Crystal; Space group; Case; Theory; Remark; Result
SrCuO6I; P312; -; AM05; doubtful; lowest q = 0 optical phonon frequency ν_opt (minus sign if imaginary) 49.03 cm-1
Cd2Zn4SeS5; P1, triclinic; +3% uniaxial strain parallel to [001]; r2SCAN; -; "lowest q = 0 optical phonon frequency ν_opt (minus sign if imaginary) 51.63 cm-1; mean electronic dielectric constant ε∞ 5.663; directionally averaged long-wavelength refractive index 2.380"